formula, symmetry, system, theory, remark, result
CN3Y8, #166, "Ta atom occupying an Y lattice site (next to 3 N), 1/32 substitution", r2SCAN+SOC, -, density of states within about 0.4 eV of the Fermi energy 0.685 states/eV per atom
Pd9Au2Zn, P4/mmm, "Ag substituting for Pd (site 2 of 4), 1 in 36", DFT-r2SCAN, -, density of states within about 0.4 eV of the Fermi energy 0.952 states/eV per atom
α-Sr2VO4, I4/mmm, "Mo substituting for V, 1 in 5", DFT-r2SCAN, -, density of states within about 0.4 eV of the Fermi energy 0.220 states/eV per atom; spin polarization near the Fermi level 74.72 %; total spin magnetic moment of the cell 5.869 μB; maximum local spin moment 1.055 μB
Ge2Mg2SrZn2, #166, "Ga atom occupying a Ge lattice site, 1/8 substitution", DFT-r2SCAN, -, density of states within about 0.4 eV of the Fermi energy 0.222 states/eV per atom
AlAuPdZr, #44, -, AM05, -, density of states within about 0.4 eV of the Fermi energy 0.461 states/eV per atom
Pd13Tl9, P-3m1, -, HSEsol, -, density of states within about 0.4 eV of the Fermi energy 0.280 states/eV per atom
As5Ca8Se, #82, "neutral Ca monovacancy (site 1 of 2), 28-atom host supercell", DFT-HSE06, -, density of states within about 0.4 eV of the Fermi energy 0.362 states/eV per atom
Ru2SiGe, Fm-3m, 1 + 1 superlattice, DFT-r2SCAN, -, density of states within about 0.4 eV of the Fermi energy 0.165 states/eV per atom
GeNi6Si3Ti, #38, -, DFT-r2SCAN, -, density of states within about 0.4 eV of the Fermi energy 0.522 states/eV per atom; ΔH_mix relative to Ni6TiGe4 (P-6m2) and Ni6TiSi4 (P-6m2) -5.739 meV/atom
Ba3CaO10Ti4, #139, cell parameters taken from Ba3EuTi4O10, DFT-HSE06, "doubtful: the cells may be in different spin or electronic states, so their differences needn't come from the stated change", density of states within about 0.4 eV of the Fermi energy 0.251 states/eV per atom
Hf3S3Se2Te, #156, "Cl atom occupying a Te lattice site, 1/4 substitution", r2SCAN+D3(BJ), -, density of states within about 0.4 eV of the Fermi energy 0.231 states/eV per atom
CoNiSi2, #31, "+3.6% shear, axes [010] and [001]", DFT-r2SCAN, -, density of states within about 0.4 eV of the Fermi energy 0.384 states/eV per atom; energy difference ΔE with respect to the unstrained lattice 7.309 meV/atom; σ_shear 5.566 GPa